When skutterudite ThOs4As12 (at T = 300 K) is calculated with r²SCAN, the lattice thermal conductivity κ_pure of isotopically pure material is 5.3 W/(m·K), the C_V is 2.09 MJ/(m³ K), the heat-capacity-weighted relative anharmonic linewidth (% of phonon frequency) is 0.70 and the size of cubic forces relative to harmonic forces in per cent for classical thermal motion is 13.

We ran TASK on Pt4CoCuAl6 (No. 139) (biaxially strained by -0.5% in the (001) plane) and found that its theoretical band gap is 0.00 eV.

When BaYCuFeO5 (No. 99) is calculated with r2SCAN+U, the gravimetric heat capacity at constant volume (298 K) is 0.435 J/(g K).

We ran r²SCAN on Ni9Ga2Te (No. 123) and found that its nearest-neighbour bond length d(Ni–Ga) is 2.48 Å, its minimum Ni–Ni interatomic distance is 2.49 Å and its nearest-neighbour bond length d(Ni–Te) is 2.55 Å.

We ran PBEsol on TiNi5Pt5ZnAl8 (I-4m2) and found that its modulus of rigidity (G) is 43 GPa and its tensile modulus is 120 GPa.

When an Al–N defect pair (Al(Si)–N(O)) in sinoite (Si2N2O) is calculated with r²SCAN, the (0/1-) level relative to the valence band maximum is 0.90 eV and the (1-/2-) level relative to the valence band maximum is 2.84 eV.

We ran PBEsol + spin-orbit coupling on Ta8W (No. 139) and found that its plasma frequency is 7.0 eV, its r.m.s. band velocity at the Fermi level is 0.54 ×10⁶ m/s, its density of states at the Fermi level for both spins is 1.10 per eV per atom, its λ is 0.72, its transport electron-phonon coupling constant is 0.66 and its λ_tr-weighted median phonon energy is 14 meV.

When electrons in the conduction band of K2PdCl4 (No. 123) is calculated with HSE06 + spin-orbit coupling, the peak relaxation-time-normalized power factor at 300 K is 8.0 ×10¹⁰ W/(m K² s), the peak relaxation-time-normalized power factor at 600 K is 21 ×10¹⁰ W/(m K² s) and the peak relaxation-time-normalized power factor at 900 K is 29 ×10¹⁰ W/(m K² s).